HISS+SOC predicts that intermetallic BaAgGa<sub>6</sub> (space group P4/mmm) has a theoretical bandgap of 0.0 eV.
r2SCAN+rVV10 with HSE06 band edges gives a vacant tin site (Va<sub>Sn</sub>) in chalcopyrite cadmium tin arsenide (space group I-42d) (in the growth that favours it most) a formation energy with the Fermi level at midgap of 1.61 eV.
r2SCAN+rVV10 predicts that potassium magnesium bromide (KMgBr<sub>3</sub>) (space group R-3) has a K<sub>0</sub> of 24 GPa.
DFT-r2SCAN gives cesium titanium telluride (CsTi<sub>3</sub>Te<sub>3</sub>) (space group P6<sub>3</sub>/m) a formation energy of -0.9 eV per atom.
vdW-DF-cx gives In<sub>4</sub>GaP<sub>2</sub>Sb<sub>3</sub> (space group R3m) (+1.6% biaxial strain in the (0001) plane) a cell volume per atom of 31 Å³/atom.
RPBE predicts that the (0 0 1) facet of intermetallic V<sub>2</sub>Ni<sub>4</sub>Cu<sub>3</sub> (space group C2/m) (slab: large) has a DFT (RPBE) adsorption energy for H* of -0.20 eV, a DFT (RPBE) adsorption energy for S* of -1.06 eV and a hydrogen adsorption energy minus sulfur adsorption energy calculated with the RPBE functional of 0.86 eV.
r2SCAN+rVV10 gives lanthanum yttrium tin nitride (La<sub>2</sub>YSnN) (space group P4/mmm) an ε<sub>1</sub> at 633 nm of 4.4 and an imaginary part of the relative permittivity at 633 nm of 9.7.
HSE06 + spin-orbit coupling gives mobile electrons in CsSb<sub>2</sub>F<sub>7</sub> (space group C2/c) a thermoelectric power (TEP) at 300 K with doping of 1e+18 per cubic centimetre of -567 μV K⁻¹, a thermoelectric power (TEP) at 300 K with doping of 1e+19 per cubic centimetre of -370 μV K⁻¹, a thermoelectric power (TEP) at 300 K with doping of 1e+20 per cubic centimetre of -182 μV K⁻¹ and a thermoelectric power (TEP) at 300 K with doping of 1e+21 per cubic centimetre of -38 μV K⁻¹.
DFT-HSE06 predicts that copper nickel tin oxide (Cu<sub>2</sub>NiSnO<sub>4</sub>) (space group P2/m) has a theoretical bandgap of 2.0 eV.
DFT-r2SCAN predicts that lanthanum gold gallium oxide (La<sub>4</sub>AuGaO) (space group Cmcm) has a localised surface plasmon Q factor (−ε<sub>1</sub>/ε<sub>2</sub>) for 633 nm light of 0.12, a percentage of solar radiation absorbed by an opaque slab of 45 %, a visible transmittance T<sub>vis</sub> at a film thickness of 10 nm of 29 %, a hyperbolic bandwidth of 0.00 eV and a ⟨ε<sub>2</sub>^inter⟩ (800–2500 nm) of 37.
DFT-r2SCAN predicts that BaCuSi<sub>2</sub>P<sub>3</sub> (space group P2<sub>1</sub>/m) (at 600 K) has a lattice thermal conductivity along the a axis within a single 100 nm grain of 0.81 W/m·K, a lattice thermal conductivity along the b axis within a single 100 nm grain of 0.99 W/m·K and a lattice thermal conductivity along the c axis within a single 100 nm grain of 0.53 W/m·K.
DFT (LDA) gives In<sub>4</sub>PAs<sub>2</sub>Sb (space group P-42m) a cell volume per atom of 28 Å³/atom.
r2SCAN with HSE06 band edges gives a calcium interstitial (Ca<sub>i</sub>) in calcium gallium oxide (Ca<sub>5</sub>Ga<sub>6</sub>O<sub>14</sub>) (space group Cmc2<sub>1</sub>) (in the growth that favours it most) (remark: further charges may be stable) a charge-state +2 formation energy (E<sub>F</sub> at the VB maximum) of -4.61 eV and a charge-state 0 formation energy (E<sub>F</sub> at the VB maximum) of 3.87 eV.
r2SCAN with HSE06 band edges predicts that strontium on the yttrium site (Sr<sub>Y</sub>) in double perovskite Sr<sub>2</sub>YSbO<sub>6</sub> (in the growth that favours it most) has a charge-state +1 formation energy (E<sub>F</sub> at the VB maximum) of 1.49 eV, a charge-state 0 formation energy (E<sub>F</sub> at the VB maximum) of 1.56 eV and a charge-state -1 formation energy (E<sub>F</sub> at the VB maximum) of 2.72 eV.
DFT-r2SCAN predicts that intermetallic Y<sub>4</sub>Au<sub>3</sub>Ga (space group Pmm2) has a single-crystal elastic constant C11 of 103 GPa, a single-crystal elastic constant C12 of 69.0 GPa, a single-crystal elastic constant C13 of 58.6 GPa, a single-crystal elastic constant C22 of 125 GPa, a single-crystal elastic constant C23 of 71.8 GPa and a single-crystal elastic constant C33 of 141 GPa.
HSE06 + spin-orbit coupling predicts that hole transport in cubic zinc indium sulfide (space group Fd-3m) has a thermoelectric power (TEP) at 900 K with doping of 1e+18 per cubic centimetre of 836 μV K⁻¹, a thermoelectric power (TEP) at 900 K with doping of 1e+19 per cubic centimetre of 637 μV K⁻¹, a thermoelectric power (TEP) at 900 K with doping of 1e+20 per cubic centimetre of 439 μV K⁻¹ and a thermoelectric power (TEP) at 900 K with doping of 1e+21 per cubic centimetre of 241 μV K⁻¹.
r2SCAN+rVV10 gives barium lanthanum indium selenide (Ba<sub>3</sub>LaInSe<sub>6</sub>) (space group R-3c) (remark: without LO-TO splitting) a highest optical phonon frequency at Γ of 183 cm^-1.
DFT-r2SCAN gives huntite-type YGa3(BO3)4 (space group R32) a ΔE(VB1–VB2) of 0.26 eV.
DFT-r2SCAN gives PrPt<sub>2</sub>B<sub>2</sub>C (space group I4/mmm) an interband ε<sub>2</sub> at 0.5 eV of 11, an interband ε<sub>2</sub> at 0.75 eV of 8.6, an interband ε<sub>2</sub> at 1 eV of 8.3, an interband ε<sub>2</sub> at 1.25 eV of 12, an interband ε<sub>2</sub> at 1.5 eV of 12 and an interband ε<sub>2</sub> at 2 eV of 11.
DFT-PBEsol gives a neutral phosphorus interstitial (P<sub>i</sub>) in Ga<sub>3</sub>BP<sub>4</sub> (space group Amm2) (32-atom cell) (remark: doubtful: the moment doesn't fit the electron count, so bands are partly filled on this k-mesh) a theoretical HOMO-LUMO gap of 0.000 eV.
DFT-r2SCAN predicts that intermetallic VRuPt<sub>2</sub> (space group Pmmn) has a formation energy of -0.4 eV per atom.
DFT-r2SCAN gives lithium cerium scandium selenide (Li<sub>3</sub>Ce<sub>2</sub>ScSe<sub>6</sub>) (space group C2/m) a formation energy of -1.9 eV per atom.
r2SCAN shifted to the HSE06 gap gives Pa(SeO<sub>3</sub>)<sub>2</sub>F (space group C2/c) a n at 589 nm along the indicatrix axis 9° from the crystallographic c axis of 1.89, a refractive index for 589 nm light polarised parallel to the b-axis of 1.91 and a refractive index (589 nm, nearly ⊥ bc plane) of 2.00.
r2SCAN+rVV10 predicts that non-crystalline Ta<sub>23.1</sub>Ba<sub>4</sub>Ge<sub>3.7</sub>O<sub>69.2</sub> (remark: a learned potential made the glass) has a dens. of 7.03 g/cm3.
DFT-r2SCAN predicts that YTh3C2As2 (space group R3m) has a mass per unit volume of 8.84 g/cm3, an energy above the lowest-energy combination of other phases of 37 meV per atom, an E<sub>coh</sub> of 6.40 eV per atom and a total DOS at the Fermi energy of 0.23 per eV per atom.
r2SCAN + spin-orbit coupling predicts that Ag<sub>2</sub>Ga<sub>2</sub>GeO<sub>6</sub> (space group C2/m) has a valence-band spin splitting Δ<sub>v</sub> of 0.00 meV, a VB spin-splitting coefficient α of 0.00 eV Å, a conduction-band spin splitting of 0.00 meV and a conduction band spin splitting parameter α<sub>c</sub> of 0.00 eV Å.
DFT-HSE06 predicts that the (100) surface of NbNiSi (space group P4/nmm) (8.8 Å film) (remark: doubtful: it includes the strain energy of another functional's geometry) has a surface formation energy of 2.9 J m⁻².
r2SCAN+rVV10 gives cesium cerium cadmium sulfide (Cs<sub>2</sub>Ce<sub>2</sub>CdS<sub>6</sub>) (space group C2/m) a number of 5p electrons per cesium atom in filled states of 6.0, an occupied Cs 5p band center relative to the valence band maximum of -7.58 eV, a number of 5d electrons per cerium atom in filled states of 2.1, a number of 4f electrons per cerium atom in filled states of 1.0, an occupied Ce 4f band center relative to the valence band maximum of -0.53 eV and a number of 4d electrons per cadmium atom in filled states of 10.
optB88-vdW predicts that As<sub>8</sub>Te<sub>3</sub> (space group R-3m) (-1.5% biaxial strain in the (0001) plane) has a density of states N(E) averaged over approximately E<sub>F</sub> ± 0.4 eV of 0.200 states/eV per atom.
DFT-r2SCAN gives intermetallic CaIrGa<sub>3</sub>Al (space group Pmma) a mean Bader atomic volume of calcium of 13.8 Å³, a mean Bader atomic volume of iridium of 28.1 Å³, a mean Bader atomic volume of gallium of 19.8 Å³ and a mean Bader atomic volume of aluminum of 7.8 Å³.
r2SCAN+U gives BiNiIO<sub>6</sub> (space group P312) a modulus of elasticity in shear of 60 GPa and a tensile modulus of 158 GPa.
DFT-r2SCAN gives titanium cobalt silicide (Ti<sub>2</sub>CoSi<sub>2</sub>) (space group C2/m) a modulus of elasticity in shear of 100 GPa and a tensile modulus of 249 GPa.